First-principles data

[r²SCAN] Ir32ZnAl31 (R3m): ΔHf = -0.96 eV per atom